a-Si-Y-Al-O-N (cation ratio Si:Y:Al = 44:35:21, N/(N+O) = 0.2) by r2SCAN+rVV10 (remark: a learned potential made the glass) → mass density (ρ) 3.776 g/cc, Young's modulus 115 GPa, mean number of nearest neighbours around a cation 5.00, average bond length 2.013 Å, E_form -2.94 eV atom⁻¹
CuLa2Ge3 (Pmm2) by DFT (r2SCAN) → calculated density 6.82 g/cc
MgWN2 (P-6m2) by DFT (r2SCAN) → calculated density 10.02 g/cc, formation energy ΔE_cp relative to the most competing phases 42 meV per atom, cohesive energy per atom 5.85 eV atom⁻¹
amorphous germanium-sulfur (20 at.% Ge and 80 at.% S) by a learned potential → mass density (ρ) 2.258 g/cc, atomic number density ρ_0 33.854 atoms/nm³, average coordination number 2.404
TiY8N6 (R-3) by DFT (PBEsol) → calculated density 5.47 g/cc, formation energy ΔE_cp relative to the most competing phases 96 meV per atom, DOS at E_F 0.39 per eV per atom
HfSc2N3 (P-3m1) by DFT (r2SCAN) → calculated density 7.52 g/cc, formation energy ΔE_cp relative to the most competing phases 13 meV per atom, cohesive energy per atom 6.95 eV atom⁻¹, DOS at E_F 0.17 per eV per atom
Rh3IrZr2 (R-3m) by DFT (r2SCAN) → calculated density 11.46 g/cc, mean nearest-neighbor separation 2.737 Å, a-axis lattice constant 5.169 Å, lattice parameter c 12.84 Å, avg. NN distance at the Rh site (6 neighbors) 2.592 Å
As2TeS6 (C2/m) by r2SCAN+D4 → calculated density 4.05 g/cc, formation energy ΔE_cp relative to the most competing phases 167 meV per atom, DOS at E_F 0.51 per eV per atom
Cd2SnTl2Te4 (C2/m) by DFT (r2SCAN) → calculated density 6.836 g/cc, mean nearest-neighbor separation 3.025 Å, a-axis lattice constant 16.92 Å, b-axis length 4.558 Å, lattice parameter c 8.458 Å, β (conventional cell) 109.9 deg
antimony trisulfide (Sb2S3) (P2_1/c) by r2SCAN+rVV10 → calculated density 4.32 g/cc, formation energy ΔE_cp relative to the most competing phases 34 meV per atom, cohesive energy per atom 3.25 eV atom⁻¹; vs experiment: Sb2S3 (Pnma): cohesive energy = 3.12 eV per atom (heats of formation); Sb2S3 (stibnite, Pnma): density = 4.63 g/cm³ (specific gravity of mineral)
HfCu4Zn (F-43m) by DFT (PBEsol) → calculated density 10.44 g/cc, mean nearest-neighbor separation 2.544 Å, a-axis lattice constant 6.817 Å, avg. NN distance at the Hf site (16 neighbors) 2.858 Å
Pd5V4 (I4/mmm) by DFT (r2SCAN) → calculated density 9.39 g/cc, formation energy ΔE_cp relative to the most competing phases 41 meV per atom, cohesive energy per atom 4.58 eV atom⁻¹, DOS at E_F 0.64 per eV per atom